PET-OMAD-S (machine-learned potential) gives Al1 As2 B1 (space group No. 160) a unit cell volume (hexagonal axes) of 217.9 Å³ and a number of formula units Z of 3.
r2SCAN+SOC gives Ag1 In5 La1 (space group No. 123) a unit cell volume of 180.6 Å³, a number of formula units Z of 1 and a volume per atom of 25.80 Å³.